Computed values

r2SCAN+rVV10 predicts that glassy GaTe (atomic ratio Ga:Te = 23:77) (remark: a learned potential made the glass; its conductivities tend to be high) has a Cahill-Watson-Pohl minimum thermal conductivity at T = 300 K of 0.25 W/(m·K), a κ<sub>min</sub> (Cahill-Pohl, high-T limit) of 0.25 W/(m·K), a longitudinal sound speed c<sub>L</sub> of 2.28 km s⁻¹ and a shear-wave velocity V<sub>S</sub> of 1.27 km s⁻¹.
r2SCAN meta-GGA predicts that the Zr 3d XPS peak of ferroelectric orthorhombic zirconia (reference: zirconium, in space group 194) has a VBM-referenced binding energy (BE) of 179.69 eV, a ΔBE of 0.89 eV, an initial-state shift of -1.19 eV and a final-state contribution to the CLS of 2.08 eV.
r2SCAN meta-GGA gives TaNb<sub>2</sub>Mo in I4/mmm a real part of the dielectric function at 633 nm of -3.0 and an imaginary dielectric function ε<sub>2</sub>(633 nm) of 20.
r2SCAN meta-GGA predicts that low-temperature libethenite (copper hydroxyphosphate) (at 300 K) has a 3rd-order/2nd-order force ratio in percent for thermal displacements with classical statistics of 16.
DFT (PBEsol) gives a (100)-oriented surface of ZnTa<sub>2</sub>O<sub>6</sub> (zinc tantalate) in P4<sub>2</sub>/mnm (7.1 Å film) a computed band gap of 3.08 eV. In experiments on bulk ZnTa2O6 (Pbcn), the band gap is 4.36 eV.
r2SCAN meta-GGA predicts that cubic dititanium carbide has a ħω_ph at 50% of cumulative ρ(77 K) of 25 meV.
BEEF-vdW gives M'-LuTaO4 in P2/c (+2% biaxial strain in the (100) plane, other dimensions held) a computed min. direct gap of 4.483 eV.
r2SCAN+rVV10 gives Na<sub>2</sub>InBi in Fm-3m a B<sub>0</sub> of 28 GPa.
DFT (PBEsol) predicts that NbV<sub>3</sub>Au<sub>4</sub> in I4/mmm (remark: doubtful) has a N(E) within ~0.4 eV of E<sub>F</sub> of 1.052 states/eV per atom, a DOS spin polarization near E<sub>F</sub> of 6.11 %, a Voigt–Reuss–Hill shear modulus of 64.71 GPa, a VRH-averaged elastic modulus E of 172.9 GPa, a highest Γ-point phonon frequency of the simulation cell of 222.1 cm⁻¹ and a max. atomic spin moment m<sub>s</sub> of 1.355 μ_B.
r2SCAN+rVV10 gives ScS<sub>2</sub> in P2<sub>1</sub>/c an E<sub>form</sub> of -1.71 eV/atom.
PET-MAD-S 1.6 (machine-learned potential) predicts that ilmenite zinc metastannate (+3.6% uniaxial strain along [0001], other dimensions held) (remark: without LO-TO splitting) has a top zone-centre optical mode of 604 cm⁻¹.
r2SCAN meta-GGA predicts that NbAu<sub>8</sub> in I4/mmm has a principal component of the electric field gradient at the niobium site of -6.20 ×10²¹ V/m², an asymmetry parameter η of the Nb EFG tensor of 0.00, a magnitude of C<sub>Q</sub>(Nb) of 48.0 MHz and a highest pure quadrupole resonance frequency of niobium of 7.99 MHz.